1. pyrite-type OsO2: r2SCAN average interband ε₂ between 800 and 2500 nm 46
2. TiMoGe4 (Cmmm): r2SCAN D(EF) 0.38 per eV per atom